r2SCAN+rVV10 predicts that triclinic C8H10BrNO in #2 has an electron effective mass m* of 2.80 mₑ.
r2SCAN+rVV10 predicts that monoclinic C13H10O4S2 in #11 has an electron effective mass m* of 3.00 mₑ.